Crystal & Space group & Method & Result \\
\hline
ilmenite-type LiNbO3 & R-3 & SevenNet-l3i5 (machine-learned potential) & volume of the unit cell (hexagonal axes, 30 atoms) 350.5 Å³; volume per atom 11.68 Å³ \\
B1 calcium polonide & - & r2SCAN+rVV10 & volume of the unit cell (Z = 4) 274.9 Å³ \\
La9C48O8 & P-3m1 & r2SCAN & volume of the unit cell 797.5 Å³; number of formula units Z 1 \\
Hf2WC3 & C2/m & r2SCAN & volume of the unit cell (Z = 4) 278.6 Å³; volume per atom 11.61 Å³ \\
PtNi2Cu3 & P3m1 & MACE-MPA-0 (machine-learned potential) & volume of the unit cell (6 atoms) 74.70 Å³; volume per atom 12.45 Å³ \\
TaNbP2 & R-3m & r2SCAN & volume of the unit cell (hexagonal axes) 193.8 Å³; number of atoms in the cell 12; volume per atom 16.15 Å³ \\
KMn2SbTe & I4mm & r2SCAN & volume of the unit cell (10 atoms) 294.5 Å³ \\
ZnHf2O5 & Pca21 & r2SCAN & volume of the unit cell (64 atoms) 721.9 Å³ \\
BiAsSTe2 & R3m & r2SCAN+rVV10 & volume of the unit cell (hexagonal axes) 429.3 Å³; number of formula units Z 3; volume per atom 28.62 Å³ \\
V2WRh5 & Pbam & r2SCAN & volume of the unit cell (16 atoms) 220.3 Å³ \\
PtAgCu & P3m1 & PBEsol & volume of the unit cell 43.11 Å³; number of atoms in the cell 3 \\
C4H16Cl4CuN2O2 & C2/c & r2SCAN+rVV10 & volume of the unit cell 1183 Å³; number of formula units Z 4 \\
Ba2SrTi3O9 & Amm2 & PBEsol & volume of the unit cell 374.7 Å³; number of formula units Z 2; volume per atom 12.49 Å³ \\
Ti6OsSb & P4/mmm & r2SCAN & volume of the unit cell 134.0 Å³; number of formula units Z 1 \\
Hf5S & C2/m & HSE06 & volume of the unit cell (Z = 2) 255.5 Å³ \\
CaGeF4 & Amm2 & PBEsol & volume of the unit cell 165.8 Å³; number of atoms in the cell 12; volume per atom 13.81 Å³ \\
Ti4NO & I41md & PBEsol & volume of the unit cell (24 atoms) 287.5 Å³; volume per atom 11.98 Å³ \\
Sr2H3I & P-3m1 & r2SCAN & volume of the unit cell (6 atoms) 119.3 Å³ \\
CaZrTiIr2 & I-4m2 & r2SCAN & volume of the unit cell 209.4 Å³; number of atoms in the cell 10 \\
VMo2O6 & P4_2/mnm & HSE06 & volume of the unit cell 191.7 Å³; number of formula units Z 2 \\
LaPdCuSi2 & I-4m2 & r2SCAN & volume of the unit cell 177.3 Å³; number of formula units Z 2 \\
Y3NiSi3 & Imm2 & r2SCAN & volume of the unit cell 284.9 Å³; number of formula units Z 2 \\
K2PbCuCl6 & P2_1/c & r2SCAN+U+rVV10 & volume of the unit cell 526.6 Å³; number of atoms in the cell 20 \\
V2SiSe5 & R-3m & r2SCAN+rVV10 & volume of the unit cell (hexagonal axes, 24 atoms) 498.2 Å³; volume per atom 20.76 Å³ \\
Pb3HgS3Se & R3m & rSCAN & volume of the unit cell (hexagonal axes, 24 atoms) 614.2 Å³ \\
Mg2Sn (dimagnesium stannide) & I4/mmm & PBE & volume of the unit cell (Z = 2) 143.6 Å³ \\
CsRbPtGe & Ama2 & r2SCAN+rVV10 & volume of the unit cell (16 atoms) 554.7 Å³ \\
Fe2CoZnC & P4/mmm & PBE & volume of the unit cell 53.05 Å³; number of atoms in the cell 5 \\
Sc2ZrO & P6_3/mmc & r2SCAN & volume of the unit cell 139.1 Å³; number of formula units Z 2 \\
AgIn2H7 & R-3m & PBEsol & volume of the unit cell (hexagonal axes) 324.3 Å³; number of formula units Z 3 \\
Nd2O2Se & P-3m1 & PBE & volume of the unit cell 98.95 Å³; number of atoms in the cell 5 \\
FeIrPt6 & I4/mmm & r2SCAN & volume of the unit cell 237.5 Å³; number of atoms in the cell 16 \\